Simulation summary

tetragonal magnesium zinc selenide (MgZnSe2) [P-4m2], Mg self-interstitial (Mg_i); r2SCAN+rVV10 with HSE06 band edges (remark: further charges may be stable); zero-phonon transition energy for hole capture by the q = 0 defect: 1.98 eV; relaxation energy E_rel (hole capture, initial charge 0): 0.50 eV; ⟨ħω⟩ (h⁺ capture, initial q = 0): 27 meV; S (Huang–Rhys, lower bound) for h⁺ capture at q = 0: 18.2; classical barrier for nonradiative hole capture in charge state 0: 1.10 eV; emission peak energy for radiative hole capture in charge state 0: 1.48 eV
orthorhombic sodium cerium molybdenum oxide (NaCeMoO4) [Imma]; HSE06; maximum absolute site-projected moment within Mo spheres: 1.62 μ_B
VOF2 [C2]; HSE06; maximum absolute site-projected moment within V spheres: 0.77 μ_B; maximum absolute site-projected moment within O spheres: 0.13 μ_B
monoclinic Nb3W4Mo4 intermetallic [C2/m]; r2SCAN; average volume per atom: 16.3 Å^3/atom
interface between WB and SiGe (110); r2SCAN; interfacial energy: 1.64 J/m^2
tetragonal hafnium sulfide (HfS) [I4_1md]; CHGNet 0.3.0 (machine-learned potential); frequency of the lowest Γ-point optical mode (negative values denote imaginary frequencies): 72.63 1/cm
Co (0001) coating on Sr-terminated orthorhombic perovskite-type SrHfO3 (101); r2SCAN+rVV10 with HSE06 band edges; n-type barrier height: 2.20 eV
chalcopyrite MgSnAs2, Mg-on-Sn antisite defect (MgSn); r2SCAN+rVV10 with HSE06 band edges; trap level E_t − E_v (0/−): 0.06 eV; trap depth E_c − E_t (0/−): 1.24 eV; trap level E_t − E_v (−/2−): 0.40 eV; trap depth E_c − E_t (−/2−): 0.90 eV